Simulation summary

PBEsol gives Mo3Al3Si2Ge (space group C2) a unit cell volume (Z = 2) of 257.7 Å³ and a volume per atom of 14.31 Å³.
PET-MAD-S 1.6 (machine-learned potential) predicts that NbO10Ta2V (space group Amm2) has a unit cell volume (Z = 2) of 456.1 Å³.
PET-MAD-S 1.6+D3(BJ) (machine-learned potential) predicts that Mg2PbSb4Si (space group I-4) has a unit cell volume of 521.6 Å³ and a number of formula units Z of 2.
r²SCAN+rVV10 gives LaBiTe3 (space group C2/m) a unit cell volume of 753.2 Å³ and a number of atoms in the cell of 20.